Calculated properties

HSE gives In4N2PAs [P3m1] a volume of the conventional unit cell (Z = 1) of 165.9 Å³.

r2SCAN+rVV10 predicts that Ti3Rh2NiGaAl2 [Amm2] has a volume of the conventional unit cell (Z = 2) of 260.0 Å³.

DFT-LDA gives ZnCl2 [I-42d] a volume of the conventional unit cell of 263.9 Å³ and a number of formula units Z of 4.

SevenNet-l3i5 (machine-learned potential) gives TiTa2Nb5C4 [#156] a volume of the conventional unit cell (Z = 1) of 169.6 Å³ and a volume per atom of 14.13 Å³.

r²SCAN predicts that Ag3SbO4 [#91] has a volume of the conventional unit cell of 446.4 Å³ and a number of atoms in the cell of 32.

r2SCAN+rVV10 predicts that Y4BeBr5 [#12] has a volume of the conventional unit cell of 555.6 Å³ and a number of formula units Z of 2.

r²SCAN gives CaTa3O8 [#8] a volume of the conventional unit cell of 345.3 Å³ and a number of formula units Z of 2.

r²SCAN predicts that CeNi3 [#71] has a volume of the conventional unit cell (Z = 6) of 355.0 Å³.

r2SCAN+U+rVV10 predicts that CuMnBr4 [#10] has a volume of the conventional unit cell of 152.3 Å³ and a number of formula units Z of 1.

r²SCAN predicts that HfOS (hafnium oxysulfide) [#198] has a volume of the conventional unit cell of 183.4 Å³, a number of formula units Z of 4 and a volume per atom of 15.28 Å³.

PBE+U+D3(BJ)-ATM predicts that ScCu2GaO4 [#164] has a volume of the conventional unit cell (Z = 1) of 96.37 Å³.

GGA-PBE gives TiMo [#65] a volume of the conventional unit cell of 63.78 Å³ and a number of atoms in the cell of 4.

LAK gives PbCl2 (lead chloride) [#136] a volume of the conventional unit cell (6 atoms) of 208.5 Å³.

r2SCAN+rVV10 predicts that Ga3S4 [#166] has a volume of the conventional unit cell (hexagonal axes) of 387.9 Å³, a number of formula units Z of 3 and a volume per atom of 18.47 Å³.

GGA-PBEsol predicts that Ba2HfZrO6 [Fm-3m] has a volume of the conventional unit cell of 581.9 Å³ and a number of formula units Z of 4.

r²SCAN predicts that K2HgCoF6 [#12] has a volume of the conventional unit cell of 306.4 Å³ and a number of formula units Z of 2.

PET-OMAD-S (machine-learned potential) predicts that Cs2SeO3 (cesium selenite) [#150] has a volume of the conventional unit cell (12 atoms) of 293.3 Å³ and a volume per atom of 24.44 Å³.

r²SCAN gives Ti3NbIn2N2 [#156] a volume of the conventional unit cell (Z = 1) of 116.6 Å³ and a volume per atom of 14.58 Å³.

r²SCAN predicts that ZnTiH6 [#166] has a volume of the conventional unit cell (hexagonal axes, 24 atoms) of 154.4 Å³.

r²SCAN predicts that Be3H4F2 [#1] has a volume of the conventional unit cell (Z = 1) of 90.72 Å³.

vdW-DF-cx predicts that SrHI (strontium hydride iodide) [#129] has a volume of the conventional unit cell of 149.8 Å³ and a number of formula units Z of 2.

PET-OMat-S (machine-learned potential) gives LiZn3 [#194] a volume of the conventional unit cell of 115.0 Å³, a number of formula units Z of 2 and a volume per atom of 14.37 Å³.

HSE gives Pb2InTaO6 (lead indium tantalate) [#146] a volume of the conventional unit cell (hexagonal axes, 30 atoms) of 417.3 Å³ and a volume per atom of 13.91 Å³.

r2SCAN+rVV10 gives Eu3PI3 [#9] a volume of the conventional unit cell of 931.0 Å³, a number of formula units Z of 4 and a volume per atom of 33.25 Å³.